DFT results

Compound; Symmetry; Case; Functional; Remark; Result
CePmO2Te; I4mm; -; DFT (r2SCAN); -; "nearest neighbours (Pm–O) 2.33 Å; nearest neighbours (Ce–O) 2.34 Å; nearest neighbours (Pm–Te) 3.51 Å"
Zr2Ru3NiGe3; Amm2; -; PET-OMat-S (machine-learned potential); -; elastic Debye temperature 350.1 K
Lu2HfN3; P-3m1; -; DFT (r2SCAN); -; formation energy -2.05 eV per atom
Ti3H; P-3m1; (0001) surface; DFT (r2SCAN); -; work function 4.42 eV
Sc5Pt6Sn; Immm; -; DFT (r2SCAN); -; "elastic constant (C11) 218 GPa; elastic constant (C12) 123 GPa; elastic constant (C13) 104 GPa; elastic constant (C22) 180 GPa; elastic constant (C23) 134 GPa; elastic constant (C33) 193 GPa"
Ta3VC4; Pm-3m; -; PET-MAD-S 1.6 (machine-learned potential); -; bulk modulus 254 GPa
delafossite CuRhO2; R-3m; electrons; r2SCAN with spin–orbit coupling; The undoped crystal's own electrons and holes change the coefficient by 10 μV/K or more up to 10¹⁹ per cm³ at 900 K, and the second set's often at heavier doping and lower temperature too. Those values hang on the gap, and on giving electrons and holes the same relaxation time. r2SCAN usually makes a gap too narrow. HSE06 gives these bands a gap of 2.26 eV; "Seebeck coefficient at 600 K (doping 1e+18 per cm³) -677 μV/K; Seebeck coefficient at 600 K (doping 1e+19 per cm³) -480 μV/K; Seebeck coefficient at 600 K (doping 1e+20 per cm³) -285 μV/K; Seebeck coefficient at 600 K (doping 1e+21 per cm³) -115 μV/K"
Cs2CaI4; I4/mmm; -; MS2; -; electron effective mass 0.61 electron masses
Bi4In9Ga3S24; Pm; -; r2SCAN+rVV10; -; electron effective mass 0.48 electron masses
AgCuHgSiS4; I-4; neutral Cu vacancy, Cu-rich; DFT (r2SCAN); -; formation energy 0.67 eV
NiTcF6; R-3; -; r2SCAN+U; -; "quadrupole coupling size (Tc) 2.14 MHz; highest NQR line (Tc) 0.356 MHz; field gradient Vzz (F) 13.3 ×10²¹ V/m²; field gradient's asymmetry (F) 0.27"
Ag9Au2Sb; P4/mmm; -; DFT (r2SCAN); -; "reflectance (450 nm) 59 %; reflectance (550 nm) 66 %; reflectance (633 nm) 82 %; reflectance (650 nm) 84 %"
Li7OF5; Cmcm; -; DFT (r2SCAN); -; "energy above hull 52 meV/atom; cohesive energy 4.25 eV/atom; density 2.51 g/cm³"
NbMoRhAl5; Pmm2; -; MACE-MPA-0 (machine-learned potential); -; volume 15.1 Å³ per atom
Sc4Ni2RhAu; R-3m; -; DFT (r2SCAN); -; "unscreened plasma energy of free electrons 5.53 eV; least unscreened plasma energy over polarisations 5.39 eV; lowest plasmon 12.58 eV; plasmonic quality −ε1/ε2 at 633 nm 0.35; sunlight absorbed by an opaque piece 39 %; daylight through a 10 nm film 49 %"
Co2MnO5(OH); Cm; -; r2SCAN+rVV10; -; bulk modulus 189 GPa
C14H11N2NdO11; P-1; -; r2SCAN+rVV10 shifted to the HSE06 gap; -; "refractive index at long wavelengths 1.80; electronic permittivity 3.25; refractive index at 589 nm 1.86; birefringence at long wavelengths 0.403; birefringence at 589 nm 0.465; Abbe number 17"
Hg2BrCl; I4mm; -; r2SCAN+rVV10; -; volume 28.4 Å³ per atom
Nb5VIr2; P-4m2; -; DFT (r2SCAN); -; "elastic constant (C11) 449 GPa; elastic constant (C12) 128 GPa; elastic constant (C13) 128 GPa; elastic constant (C33) 448 GPa; elastic constant (C44) 86.8 GPa; elastic constant (C66) 87.7 GPa"
Ba2Rh2Zn; Immm; -; PET-MAD-S 1.6 (machine-learned potential); -; lowest optical phonon at the zone centre (negative if imaginary) 57.88 cm⁻¹
Ti4Cr; I4/m; -; RPA@r2SCAN; -; formation energy 0.07 eV per atom
ZrAuIn2; P4/mmm; -; DFT (r2SCAN); -; formation energy -0.45 eV per atom
BiSbSe3; Pnma; -; a photodiode's simulation (drift-diffusion, with HSE06's gap and carriers and r2SCAN's spectrum); -; "photodiode bandwidth 1.87 GHz; bandwidth-efficiency product 1.74 GHz; saturation current density 1262.8 A/cm²; quantum efficiency at 980 nm 93 %"
wurtzite ZnO; -; nitrogen substituting for oxygen neighboring lithium substituting for zinc; hybrid DFT (HSE06); the host may rearrange around Li_Zn–N_O(+2); "metastable transition level above valence band (+3/+2) 0.35 eV; metastable transition level below conduction band (+3/+2) 2.18 eV; metastable transition level above valence band (+2/+1) 1.25 eV; metastable transition level below conduction band (+2/+1) 1.28 eV"
Sr2ZrO4; P4_2/ncm; -; DFT (r2SCAN); -; calculated least direct gap 4.00 eV
Ca2CuAl3; P6_3/mmc; -; DFT (r2SCAN); -; "wavelength (dip in reflectance) 650 nm; reflectance (dip in reflectance) 54 %"
Rb2S3; Cmc2_1; conduction-band electrons; HSE06 with spin–orbit coupling; -; "highest power factor over relaxation time (300 K) 6.0 ×10¹⁰ W/(m K² s); highest power factor over relaxation time (600 K) 17 ×10¹⁰ W/(m K² s); highest power factor over relaxation time (900 K) 27 ×10¹⁰ W/(m K² s)"
MnSiAl2; I4/mmm; -; DFT (PBEsol); without LO-TO splitting; highest zone-center phonon 409 cm⁻¹
CdZn3S4; P-43m; aluminum substituting for zinc; r2SCAN with HSE06 band edges; -; "transition level above valence band (+1/0) 2.90 eV; transition level below conduction band (+1/0) 0.03 eV"
half-Heusler HoNiBi; -; -; hybrid DFT (HSE06); -; "undoped Seebeck coefficient with scattering by density of states (300 K) 461 μV/K; undoped Seebeck coefficient with scattering by density of states (600 K) 247 μV/K; undoped Seebeck coefficient with scattering by density of states (900 K) 172 μV/K"
NbVS4; Pm; -; r2SCAN+rVV10; -; "elastic constant (C11) 179 GPa; elastic constant (C12) 55.6 GPa; elastic constant (C13) 9.3 GPa; elastic constant (C22) 184 GPa; elastic constant (C23) 7.7 GPa; elastic constant (C33) 45.2 GPa"
Ni5Ir; P-62m; -; DFT (r2SCAN); -; "percent change of axes for 1 percent of volume (a) 0.33; percent change of axes for 1 percent of volume (c) 0.34"